Task: estimate the optB88-vdW result for Rb4HClBr2 (space group P2/m).
Answer: incompressibility 15 GPa

Q: What does r2SCAN give for monoclinic intermetallic Mg2Pt2Zn3 (space group No. 12)?
A: The hyperbolic window width is 0.00 eV and the avg. Im ε_inter for λ from 800 to 2500 nm is 39.

Q: What does r2SCAN give for tetragonal Ca12Al14O33 (calcium aluminum oxide) (space group No. 82)?
A: The second-order elastic constant C11 is 184 GPa, the second-order elastic constant C12 is 63.6 GPa, the second-order elastic constant C13 is 67.6 GPa, the second-order elastic constant C33 is 184 GPa, the second-order elastic constant C44 is 50.4 GPa and the second-order elastic constant C66 is 51.5 GPa.

Q: What does r2SCAN+rVV10 give for CuTa4S8 (space group P-1)?
A: The calculated band gap with SOC is 0.00 eV.

Q: What does ensemble Monte Carlo (on r2SCAN's valleys corrected by HSE06) give for tetragonal Ag2MgSnS4 (silver magnesium tin sulfide) (space group No. 121) (bands: hse06, direction: fastest, kelvin: 300, field: 100, length: 50)?
A: The electron peak velocity v_peak is 1.63 10⁷ cm/s, the field required for 90% of maximum electron velocity is 46 kV/cm, the threshold field E_th for peak electron velocity is 68 kV/cm, the relative decrease in electron velocity between the peak-velocity field and twice that field is 23 %, the electron drift velocity at 100 kV/cm is 1.47 10⁷ cm/s and the average carrier energy for electrons under a 100 kV/cm applied field is 0.409 eV.

Q: What does r2SCAN give for monoclinic Ce5Hf2O12 (cerium hafnium oxide) (space group No. 12) (remark: without scattering by electrons or spins)?
A: The a-axis lattice thermal conductivity at 300 K (r2SCAN, phonon BTE) is 4.13 W/m·K, the κ_lat,b (300 K, BTE, r2SCAN) is 5.73 W/m·K, the phonon thermal conductivity along the c axis at 300 K from r2SCAN Boltzmann transport calculations is 4.23 W/m·K, the κ_L (avg., isotopically pure, 300 K, r2SCAN-BTE) is 4.70 W/m·K and the lattice thermal conductivity along the most conductive direction at 300 K (BTE, r2SCAN) is 5.73 W/m·K.

Q: What does r2SCAN + spin-orbit coupling give for mobile electrons in trigonal Ca2CN2F2 (space group No. 164)?
A: The thermopower S with 1e+18 carriers/cm³ at 300 K is -449 μV K⁻¹, the thermopower S with 1e+19 carriers/cm³ at 300 K is -255 μV K⁻¹, the thermopower S with 1e+20 carriers/cm³ at 300 K is -96 μV K⁻¹ and the thermopower S with 1e+21 carriers/cm³ at 300 K is -20 μV K⁻¹.

Q: What does r2SCAN give for hexagonal AgRbSeO4 (space group No. 173)?
A: The m*_DOS (electrons) is 0.48 m_0, the conduction band effective density of states N_c at 300 K is 8.4e+18 cm⁻³, the energy separation to the next conduction band is 1.14 eV, the effective mass of a hole (m*_h) is 4.0 m_0, the hole density-of-states effective mass is 14 m_0 and the valence-band effective DOS at 300 K is 1.3e+21 cm⁻³.